With DFT (r2SCAN), we obtain for monoclinic LiGeTaO5 (P2_1/c, #14) a phonon free energy at 50 K of 74 meV per atom, a phonon free energy at 100 K of 72 meV per atom, a phonon free energy at 200 K of 64 meV per atom, a phonon free energy at 298 K of 48 meV per atom, a phonon free energy at 600 K of -34 meV per atom and a phonon free energy at 1000 K of -197 meV per atom.
Calculations on tetragonal La2Fe2O3S2 (I4/mmm, #139) with DFT (r2SCAN) yield a phonon free energy at 50 K of 43 meV per atom, a phonon free energy at 100 K of 40 meV per atom, a phonon free energy at 200 K of 26 meV per atom, a phonon free energy at 298 K of 2 meV per atom, a phonon free energy at 600 K of -113 meV per atom and a phonon free energy at 1000 K of -324 meV per atom.